Simulation summary

At the PET-OMAD-S (machine-learned potential) level, HfTi4MoN6 [P4/mmm] shows a unit cell volume of 117.5 Å³, a number of formula units Z of 1 and a volume per atom of 9.791 Å³.

According to r²SCAN, Mg14GaSn [P4/mmm] has a unit cell volume (16 atoms) of 351.5 Å³.

According to MACE-MPA-0 (machine-learned potential), CaCd3O4 [Cmmm] has a unit cell volume of 218.8 Å³, a number of formula units Z of 2 and a volume per atom of 13.68 Å³.

According to r²SCAN+U, CaMnTi8(PO4)12 [R-3] has a unit cell volume (hexagonal axes) of 2694 Å³ and a number of atoms in the cell of 210.